First-principles data

| compound | space group | method | unit cell volume (hexagonal axes) [Å³] | number of formula units Z |
|---|---|---|---|---|
| Cs3Sb7 | R3 | HSEsol | 1493 | 3 |